Pd$_{3}$Hf$_{2}$ in C2/m, #12 by DFT-r2SCAN → imaginary part of the interband dielectric function at 3 eV 12, imaginary part of the interband dielectric function at 5 eV 13
La6GeSb2S3 in C2/m by r2SCAN+rVV10 → imaginary part of the interband dielectric function at 0.5 eV 4.8, imaginary part of the interband dielectric function at 0.75 eV 2.9, imaginary part of the interband dielectric function at 1 eV 3.6, imaginary part of the interband dielectric function at 1.25 eV 5.6, imaginary part of the interband dielectric function at 1.5 eV 6.9, imaginary part of the interband dielectric function at 2 eV 6.2
Ba2AuGa2 in C2/c by DFT-r2SCAN → imaginary part of the interband dielectric function at 0.5 eV 36, imaginary part of the interband dielectric function at 0.75 eV 37, imaginary part of the interband dielectric function at 1 eV 31, imaginary part of the interband dielectric function at 1.25 eV 23, imaginary part of the interband dielectric function at 1.5 eV 21, imaginary part of the interband dielectric function at 2 eV 16
Y3S4 in C2/m by DFT-r2SCAN → imaginary part of the interband dielectric function at 0.5 eV 5.2, imaginary part of the interband dielectric function at 0.75 eV 4.5, imaginary part of the interband dielectric function at 1 eV 2.7, imaginary part of the interband dielectric function at 1.25 eV 3.5, imaginary part of the interband dielectric function at 1.5 eV 1.8, imaginary part of the interband dielectric function at 2 eV 0.77
Ag$_{3}$LaCa$_{2}$ in P4/mmm, #123 by DFT-r2SCAN → imaginary part of the interband dielectric function at 3 eV 5.4, imaginary part of the interband dielectric function at 5 eV 4.1
Al$_{6}$AuY$_{2}$Ge$_{4}$ in R$\bar{3}$m, #166 by DFT-r2SCAN → imaginary part of the interband dielectric function at 0.5 eV 17, imaginary part of the interband dielectric function at 0.75 eV 15, imaginary part of the interband dielectric function at 1 eV 15, imaginary part of the interband dielectric function at 1.25 eV 12, imaginary part of the interband dielectric function at 1.5 eV 14, imaginary part of the interband dielectric function at 2 eV 21